Computed values

Cd3ZnTe4 (P-43m) by r2SCAN+SOC -> undoped electrical conductivity over relaxation time at 600 K 0.00011 ×10¹⁸ per Ω m s, undoped electrical conductivity over relaxation time at 900 K 0.0063 ×10¹⁸ per Ω m s
Cd5Te4S (R3m) by HSE06+SOC -> undoped electrical conductivity over relaxation time at 600 K 0.00065 ×10¹⁸ per Ω m s, undoped electrical conductivity over relaxation time at 900 K 0.017 ×10¹⁸ per Ω m s
BaNpO4(OH)·H2O (P-1) by r2SCAN+SOC (remark: The undoped crystal's own electrons and holes change the coefficient by 10 μV/K or more up to 10¹⁸ per cm³ at 900 K, and the second set's often at heavier doping and lower temperature too. Those values hang on the gap, and on giving electrons and holes the same relaxation time. r2SCAN usually makes a gap too narrow. HSE06 gives these bands a gap of 3.18 eV; The holes are so heavy that they may hop rather than move in bands, which the calculation assumes) -> undoped electrical conductivity over relaxation time at 900 K 0.0012 ×10¹⁸ per Ω m s
aluminum monoxycarbide (Al2CO) (R-3m) by HSE06+SOC -> undoped electrical conductivity over relaxation time at 900 K 0.00014 ×10¹⁸ per Ω m s
Ta2PdS6 (C2/m) by r2SCAN+SOC (remark: The undoped crystal's own electrons and holes change the coefficient by 10 μV/K or more up to 10²⁰ per cm³ at 300 K, up to 10²⁰ at 600 K and up to 10²⁰ at 900 K, and the second set's often at heavier doping and lower temperature too. Those values, of which some even have their sign reversed, hang on the overlap, and on giving electrons and holes the same relaxation time. r2SCAN can close a real gap. HSE06 gives these bands a gap of 0.32 eV) -> undoped electrical conductivity over relaxation time at room temperature 9.9 ×10¹⁸ per Ω m s, undoped electrical conductivity over relaxation time at 600 K 18 ×10¹⁸ per Ω m s, undoped electrical conductivity over relaxation time at 900 K 25 ×10¹⁸ per Ω m s
GaS2 (P-1) by r2SCAN+SOC (remark: The undoped crystal's own electrons and holes change the coefficient by 10 μV/K or more up to 10¹⁸ per cm³ at 900 K, and the second set's often at heavier doping and lower temperature too. Those values hang on the gap, and on giving electrons and holes the same relaxation time. r2SCAN usually makes a gap too narrow. HSE06 gives these bands a gap of 2.16 eV) -> undoped electrical conductivity over relaxation time along the best-conducting direction at 900 K 0.0059 ×10¹⁸ per Ω m s, undoped σ/τ along the second-best conducting axis at 900 K 0.0011 ×10¹⁸ per Ω m s, smallest principal value of intrinsic σ/τ at 900 K 0.00054 ×10¹⁸ per Ω m s
Cu2TiTe3 (C2/m) by r2SCAN+SOC (remark: The undoped crystal's own electrons and holes change the coefficient by 10 μV/K or more up to 10²⁰ per cm³ at 300 K, up to 10²⁰ at 600 K and up to 10²⁰ at 900 K, and the second set's often at heavier doping and lower temperature too. Those values hang on the overlap, and on giving electrons and holes the same relaxation time. r2SCAN can close a real gap) -> smallest principal value of intrinsic σ/τ at room temperature 0.77 ×10¹⁸ per Ω m s, smallest principal value of intrinsic σ/τ at 600 K 2.3 ×10¹⁸ per Ω m s, smallest principal value of intrinsic σ/τ at 900 K 4.5 ×10¹⁸ per Ω m s
Cu2SiS3 (Imm2) by r2SCAN+SOC (remark: The undoped crystal's own electrons and holes change the coefficient by 10 μV/K or more up to 10¹⁹ per cm³ at 600 K and up to 10²⁰ at 900 K, and the second set's often at heavier doping and lower temperature too. Those values, of which some even have their sign reversed, hang on the gap, and on giving electrons and holes the same relaxation time. r2SCAN usually makes a gap too narrow. HSE06 gives these bands a gap of 1.14 eV) -> undoped electrical conductivity over relaxation time at room temperature 0.0017 ×10¹⁸ per Ω m s, undoped electrical conductivity over relaxation time at 600 K 0.23 ×10¹⁸ per Ω m s, undoped electrical conductivity over relaxation time at 900 K 1.4 ×10¹⁸ per Ω m s
Ag4HgGe2S7 (Cc) by HSE06+SOC -> undoped electrical conductivity over relaxation time along the best-conducting direction at 900 K 0.00040 ×10¹⁸ per Ω m s, undoped σ/τ along the second-best conducting axis at 900 K 0.00031 ×10¹⁸ per Ω m s, smallest principal value of intrinsic σ/τ at 900 K 0.00031 ×10¹⁸ per Ω m s
Al2BiAs (I-42d) by HSE06+SOC -> undoped electrical conductivity over relaxation time at 600 K 7.5e-05 ×10¹⁸ per Ω m s, undoped electrical conductivity over relaxation time at 900 K 0.0058 ×10¹⁸ per Ω m s
BaAu2S2 (I41/amd) by r2SCAN+SOC -> σa/τ (undoped, 900 K) 0.00022 ×10¹⁸ per Ω m s, undoped electrical conductivity over relaxation time along the c axis at 900 K 0.00024 ×10¹⁸ per Ω m s
Zr3Ni2Pd2Sb4 (Pm) by HSE06+SOC -> undoped electrical conductivity over relaxation time along the best-conducting direction at room temperature 56 ×10¹⁸ per Ω m s, undoped electrical conductivity over relaxation time along the best-conducting direction at 600 K 60 ×10¹⁸ per Ω m s, undoped electrical conductivity over relaxation time along the best-conducting direction at 900 K 64 ×10¹⁸ per Ω m s, undoped σ/τ along the second-best conducting axis at room temperature 39 ×10¹⁸ per Ω m s, undoped σ/τ along the second-best conducting axis at 600 K 39 ×10¹⁸ per Ω m s, undoped σ/τ along the second-best conducting axis at 900 K 39 ×10¹⁸ per Ω m s
BiInS2 (R-3m) by HSE06+SOC -> undoped electrical conductivity over relaxation time at room temperature 300 ×10¹⁸ per Ω m s, undoped electrical conductivity over relaxation time at 600 K 300 ×10¹⁸ per Ω m s, undoped electrical conductivity over relaxation time at 900 K 300 ×10¹⁸ per Ω m s
monoclinic silicon arsenide by HSE06+SOC -> undoped electrical conductivity over relaxation time along the best-conducting direction at 900 K 0.0015 ×10¹⁸ per Ω m s, undoped σ/τ along the second-best conducting axis at 900 K 0.0013 ×10¹⁸ per Ω m s, smallest principal value of intrinsic σ/τ at 900 K 0.00067 ×10¹⁸ per Ω m s
calcium monophosphide (CaP) (P-62m) by HSE06+SOC -> σa/τ (undoped, 600 K) 0.00021 ×10¹⁸ per Ω m s, σa/τ (undoped, 900 K) 0.011 ×10¹⁸ per Ω m s, undoped electrical conductivity over relaxation time along the c axis at 600 K 0.0011 ×10¹⁸ per Ω m s, undoped electrical conductivity over relaxation time along the c axis at 900 K 0.050 ×10¹⁸ per Ω m s
AgIn2AsS2 (I-4m2) by r2SCAN+SOC (remark: The undoped crystal's own electrons and holes change the coefficient by 10 μV/K or more up to 10¹⁹ per cm³ at 600 K and up to 10²⁰ at 900 K, and the second set's often at heavier doping and lower temperature too. Those values, of which some even have their sign reversed, hang on the gap, and on giving electrons and holes the same relaxation time. r2SCAN usually makes a gap too narrow. HSE06 gives these bands a gap of 0.77 eV) -> undoped electrical conductivity over relaxation time at room temperature 0.0085 ×10¹⁸ per Ω m s, undoped electrical conductivity over relaxation time at 600 K 0.29 ×10¹⁸ per Ω m s, undoped electrical conductivity over relaxation time at 900 K 1.1 ×10¹⁸ per Ω m s
IrBiP (P21/c) by r2SCAN+SOC (remark: The undoped crystal's own electrons and holes change the coefficient by 10 μV/K or more up to 10¹⁸ per cm³ at 300 K, up to 10¹⁹ at 600 K and up to 10²⁰ at 900 K, and the second set's often at heavier doping and lower temperature too. Those values, of which some even have their sign reversed, hang on the gap, and on giving electrons and holes the same relaxation time. r2SCAN usually makes a gap too narrow. HSE06 gives these bands a gap of 0.44 eV) -> smallest principal value of intrinsic σ/τ at room temperature 0.019 ×10¹⁸ per Ω m s, smallest principal value of intrinsic σ/τ at 600 K 0.57 ×10¹⁸ per Ω m s, smallest principal value of intrinsic σ/τ at 900 K 2.3 ×10¹⁸ per Ω m s
Zn2SnSiAs4 (I-4) by HSE06+SOC -> undoped electrical conductivity over relaxation time at 900 K 0.0013 ×10¹⁸ per Ω m s
MgHgTe2 (P-4m2) by HSE06+SOC -> undoped electrical conductivity over relaxation time at 600 K 5.2e-05 ×10¹⁸ per Ω m s, undoped electrical conductivity over relaxation time at 900 K 0.0039 ×10¹⁸ per Ω m s
Ag2CdSiTe3S (Cm) by HSE06+SOC -> undoped electrical conductivity over relaxation time at 600 K 6e-05 ×10¹⁸ per Ω m s, undoped electrical conductivity over relaxation time at 900 K 0.0047 ×10¹⁸ per Ω m s
Ag2Ga2Te3S (C2) by HSE06+SOC -> undoped electrical conductivity over relaxation time along the best-conducting direction at 900 K 0.0011 ×10¹⁸ per Ω m s, undoped σ/τ along the second-best conducting axis at 900 K 0.00097 ×10¹⁸ per Ω m s, smallest principal value of intrinsic σ/τ at 900 K 0.00095 ×10¹⁸ per Ω m s
Ta2NiRuSn2 (I-42d) by HSE06+SOC -> undoped electrical conductivity over relaxation time at room temperature 5.5e-06 ×10¹⁸ per Ω m s, undoped electrical conductivity over relaxation time at 600 K 0.0088 ×10¹⁸ per Ω m s, undoped electrical conductivity over relaxation time at 900 K 0.15 ×10¹⁸ per Ω m s
DyCuW2O8 (P-1) by r2SCAN+SOC (remark: The undoped crystal's own electrons and holes change the coefficient by 10 μV/K or more up to 10¹⁸ per cm³ at 900 K, and the second set's often at heavier doping and lower temperature too. Those values hang on the gap, and on giving electrons and holes the same relaxation time. r2SCAN usually makes a gap too narrow. In the DFT code and without spin-orbit coupling, HSE06 gives these bands a gap of 2.37 eV) -> undoped electrical conductivity over relaxation time at 600 K 3.7e-05 ×10¹⁸ per Ω m s, undoped electrical conductivity over relaxation time at 900 K 0.0037 ×10¹⁸ per Ω m s
ScSiTe3 (P-31m) by r2SCAN+SOC (remark: The undoped crystal's own electrons and holes change the coefficient by 10 μV/K or more up to 10¹⁸ per cm³ at 600 K and up to 10¹⁹ at 900 K, and the second set's often at heavier doping and lower temperature too. Those values hang on the gap, and on giving electrons and holes the same relaxation time. r2SCAN usually makes a gap too narrow. HSE06 gives these bands a gap of 0.97 eV) -> undoped electrical conductivity over relaxation time at room temperature 2.5e-05 ×10¹⁸ per Ω m s, undoped electrical conductivity over relaxation time at 600 K 0.024 ×10¹⁸ per Ω m s, undoped electrical conductivity over relaxation time at 900 K 0.29 ×10¹⁸ per Ω m s